Simulation summary

## SiTa₂Te₄ [P2₁/c, no. 14]
DFT (r2SCAN) results
density ρ: 7.81 g/cc
decomposition energy ΔEd (compound minus competing phases): -23 meV/atom
E_coh per atom: 4.69 eV atom⁻¹

## Ba₂CeO₆Zr [C2/m, no. 12]
r²SCAN+U results
density ρ: 6.25 g/cc
decomposition energy ΔEd (compound minus competing phases): 13 meV/atom

## Ag2PdTaSe4 [I-42m]
DFT (PBE) results
density ρ: 6.47 g/cc
decomposition energy ΔEd (compound minus competing phases): 233 meV/atom
E_coh per atom: 3.68 eV atom⁻¹
DOS at EF: 0.76 per eV per atom

## Ba₂I₂Ir [R-3m, no. 166]
rev-vdW-DF2 results
density ρ: 5.66 g/cc
decomposition energy ΔEd (compound minus competing phases): 551 meV/atom
DOS at EF: 1.14 per eV per atom

## F₃KV [P-1, no. 2]
DFT (PBE) results
density ρ: 2.85 g/cc
decomposition energy ΔEd (compound minus competing phases): 118 meV/atom
E_coh per atom: 4.54 eV atom⁻¹

## EuZn2P2 [P-3m1]
r²SCAN+rVV10 results
density ρ: 5.91 g/cc
decomposition energy ΔEd (compound minus competing phases): -91 meV/atom
E_coh per atom: 3.44 eV atom⁻¹
DOS at EF: 0.15 per eV per atom

## FeO₆RhSr₂ [C2/m, no. 12]
r²SCAN+U results
density ρ: 5.93 g/cc
decomposition energy ΔEd (compound minus competing phases): -24 meV/atom
DOS at EF: 0.28 per eV per atom

## BCa₂N₅ [R-3m, no. 166]
DFT (PBE) results
density ρ: 2.12 g/cc
decomposition energy ΔEd (compound minus competing phases): 21 meV/atom
E_coh per atom: 5.29 eV atom⁻¹

## YMn2PdO6 [Immm]
DFT (r2SCAN) results
density ρ: 6.42 g/cc
E_coh per atom: 5.40 eV atom⁻¹
DOS at EF: 0.10 per eV per atom

## FeGd₂LuO₆ [P2₁/c, no. 14]
DFT (r2SCAN) results
density ρ: 8.43 g/cc
decomposition energy ΔEd (compound minus competing phases): 63 meV/atom
E_coh per atom: 6.62 eV atom⁻¹

## Y2FeBr2 [P-3m1]
r²SCAN+rVV10 results
density ρ: 4.88 g/cc
decomposition energy ΔEd (compound minus competing phases): 186 meV/atom
E_coh per atom: 4.31 eV atom⁻¹
DOS at EF: 0.18 per eV per atom

## La2RhN3 [Immm]
DFT (PBE) results
density ρ: 7.52 g/cc
decomposition energy ΔEd (compound minus competing phases): -52 meV/atom
E_coh per atom: 5.92 eV atom⁻¹
DOS at EF: 0.41 per eV per atom

## PoTe₂ [P-3m1, no. 164]
vdW-DF-cx results
density ρ: 7.70 g/cc
decomposition energy ΔEd (compound minus competing phases): -7 meV/atom
DOS at EF: 0.05 per eV per atom

## FeSnW [F-43m, no. 216]
DFT (r2SCAN) results
density ρ: 11.93 g/cc
decomposition energy ΔEd (compound minus competing phases): 326 meV/atom
E_coh per atom: 4.97 eV atom⁻¹

## RhSbTe [P2₁3, no. 198]
optB86b-vdW results
density ρ: 8.74 g/cc
decomposition energy ΔEd (compound minus competing phases): -62 meV/atom
measured: RhSbTe (pyrite type): density = 8.96 g/cm³ (298 K, X-ray density)

## ReRh [Pmma, no. 51]
DFT (r2SCAN) results
density ρ: 17.11 g/cc
E_coh per atom: 6.70 eV atom⁻¹
DOS at EF: 0.45 per eV per atom